Within DFT (r2SCAN), InAlP2 (P-4m2) (at 600 K) is found to have a third-order force as a percentage of the second-order force for classical thermal displacements of 22, a percentage contribution of four-phonon processes to the scattering of heat-carrying phonons of 14 and a tunnelling contribution as a percentage of thermal conductivity of 1.
CaAsP$_{2}$ (P-1, No. 2) (temperature: 300 K) was studied in DFT (r2SCAN), where its third-order force as a percentage of the second-order force for classical thermal displacements equals 18, its percentage contribution of four-phonon processes to the scattering of heat-carrying phonons equals 6 and its tunnelling contribution as a percentage of thermal conductivity equals 2.
VCuRb$_{2}$S$_{4}$ (Fddd, No. 70) (temperature: 300 K) was studied in r2SCAN+rVV10, where its third-order force as a percentage of the second-order force for classical thermal displacements equals 20, its percentage contribution of four-phonon processes to the scattering of heat-carrying phonons equals 14 and its tunnelling contribution as a percentage of thermal conductivity equals 11.
Within DFT (r2SCAN), TiMnCoSn (F-43m) (at 300 K) is found to have a third-order force as a percentage of the second-order force for classical thermal displacements of 18, a percentage contribution of four-phonon processes to the scattering of heat-carrying phonons of 7 and a tunnelling contribution as a percentage of thermal conductivity of 9.
MgScO$_{4}$B (Pnma, No. 62) (temperature: 600 K) was studied in DFT (r2SCAN), where its third-order force as a percentage of the second-order force for classical thermal displacements equals 18, its percentage contribution of four-phonon processes to the scattering of heat-carrying phonons equals 16 and its tunnelling contribution as a percentage of thermal conductivity equals 25.
Within r2SCAN+rVV10, BaMnS2 (Cmcm) (at 300 K) is found to have a third-order force as a percentage of the second-order force for classical thermal displacements of 20, a percentage contribution of four-phonon processes to the scattering of heat-carrying phonons of 22 and a tunnelling contribution as a percentage of thermal conductivity of 8.
PbCs (I4$_{1}$/acd, No. 142) (temperature: 300 K) was studied in DFT (r2SCAN), where its third-order force as a percentage of the second-order force for classical thermal displacements equals 27, its percentage contribution of four-phonon processes to the scattering of heat-carrying phonons equals 9 and its tunnelling contribution as a percentage of thermal conductivity equals 35.
Within DFT (r2SCAN), RbEu2F8 (C2/m) (at 300 K) is found to have a third-order force as a percentage of the second-order force for classical thermal displacements of 22, a percentage contribution of four-phonon processes to the scattering of heat-carrying phonons of 11 and a tunnelling contribution as a percentage of thermal conductivity of 13.
BaCrP2O7 (P-1) (at 600 K) was studied in r2SCAN+U, where its third-order force as a percentage of the second-order force for classical thermal displacements equals 19, its percentage contribution of four-phonon processes to the scattering of heat-carrying phonons equals 28 and its tunnelling contribution as a percentage of thermal conductivity equals 34.
Within DFT (r2SCAN), CuLuO$_{3}$ (Pnma, No. 62) (temperature: 300 K) is found to have a third-order force as a percentage of the second-order force for classical thermal displacements of 16, a percentage contribution of four-phonon processes to the scattering of heat-carrying phonons of 5 and a tunnelling contribution as a percentage of thermal conductivity of 4.
Within DFT (r2SCAN), Cr$_{4}$ZnAgSe$_{8}$ (F-43m, No. 216) (temperature: 300 K) is found to have a third-order force as a percentage of the second-order force for classical thermal displacements of 19, a percentage contribution of four-phonon processes to the scattering of heat-carrying phonons of 7 and a tunnelling contribution as a percentage of thermal conductivity of 3.
NiCoGeO4 (Imma) (at 600 K) was studied in r2SCAN+U, where its third-order force as a percentage of the second-order force for classical thermal displacements equals 23, its percentage contribution of four-phonon processes to the scattering of heat-carrying phonons equals 8 and its tunnelling contribution as a percentage of thermal conductivity equals 6.